Within r2SCAN, orthorhombic YSc2Au (Immm) is found to have a density of states at the Fermi energy including spin-orbit interaction of 0.83 per eV per atom.
cubic Sc2RuAu (Fm-3m) was studied in r2SCAN, where its density of states at the Fermi energy including spin-orbit interaction equals 0.60 per eV per atom.
tetragonal Ti5Au2Al (I4/mmm) was studied in r2SCAN, where its density of states at the Fermi energy including spin-orbit interaction equals 0.50 per eV per atom.
Within r2SCAN, rhombohedral Mn2Pd4InSb (R-3m) is found to have a density of states at the Fermi energy including spin-orbit interaction of 0.37 per eV per atom.
hexagonal La3RhIn3Sn2 (P-62m) was studied in r2SCAN, where its density of states at the Fermi energy including spin-orbit interaction equals 0.39 per eV per atom.
orthorhombic SbSe (Imm2) was studied in r2SCAN+rVV10, where its density of states at the Fermi energy including spin-orbit interaction equals 0.04 per eV per atom.
hexagonal MnPt5 (P-62m) was studied in r2SCAN, where its density of states at the Fermi energy including spin-orbit interaction equals 1.31 per eV per atom and its SOC-corrected cohesive energy equals 5.07 eV atom⁻¹.
orthorhombic SrIrIn (Pnma) was studied in r2SCAN, where its density of states at the Fermi energy including spin-orbit interaction equals 0.47 per eV per atom.